First-principles data

Q: What does DFT-r2SCAN give for ReRh2Pt2 (I4/mmm, No. 139)?
A: The shear modulus is 124 GPa and the Young's modulus is 327 GPa.

Task: estimate the DFT-r2SCAN result for Mo3GaSi5 (P2, No. 3).
Answer: shear modulus 161 GPa and Young's modulus 384 GPa

Task: estimate the DFT-r2SCAN result for SrIr3Ga2 (P6/mmm, No. 191).
Answer: shear modulus 82.9 GPa, Young's modulus 213 GPa, Poisson ratio 0.29, density 12.6 g/cm³, hydrostatic bulk modulus 164 GPa and universal anisotropy index 0.04

Q: What does DFT-r2SCAN give for Sc4SnS2 (Cmcm)?
A: The shear modulus is 45 GPa and the Young's modulus is 116 GPa.

Q: What does DFT-r2SCAN give for CaY2Co (C2/m, No. 12)?
A: The shear modulus is 18.5 GPa, the Young's modulus is 47.0 GPa, the Poisson ratio is 0.27, the density is 3.95 g/cm³, the hydrostatic bulk modulus is 33.2 GPa and the universal anisotropy index is 0.29.

Q: What does DFT-r2SCAN give for SrRh2Ga5 (Immm)?
A: The shear modulus is 31.9 GPa, the Young's modulus is 84.0 GPa, the Poisson ratio is 0.32, the density is 7.21 g/cm³, the hydrostatic bulk modulus is 75.8 GPa and the universal anisotropy index is 0.26.

Q: What does DFT-r2SCAN give for Ba3LaMg4 (P4/mmm, No. 123)?
A: The shear modulus is 12.9 GPa, the Young's modulus is 31.7 GPa, the Poisson ratio is 0.23, the density is 3.44 g/cm³ and the hydrostatic bulk modulus is 19.5 GPa.

Task: estimate the r2SCAN+rVV10 result for Hg4CdTe5 (P3m1).
Answer: shear modulus 13 GPa and Young's modulus 35 GPa
In the lab, Hg0.8Cd0.2Te (alloy, F-43m) shows a Young's modulus of 48.1 GPa (single crystal, (111) face, Bridgman-grown).